Simulation summary

r²SCAN run on SmRh2B2C (I4/mmm, tetragonal), (112)-oriented surface, B termination above SmRh2C finished: E_surf = 1.71 J m-2
r²SCAN run on Ca2Pt2ZnAl (Ibam), (011) surface, ending in Pt over Ca finished: E_surf = 0.99 J m-2
HISS run on PtPd8Sn2 (Immm, orthorhombic), (001)-oriented surface, 5.9 Å film (remark: doubtful: it includes the strain energy of another functional's geometry) finished: E_surf = 1.47 J m-2
r²SCAN run on Na2Al2Si3O10·2H2O (Fdd2, orthorhombic), (010)-oriented surface, H termination above AlO finished: E_surf = 0.79 J m-2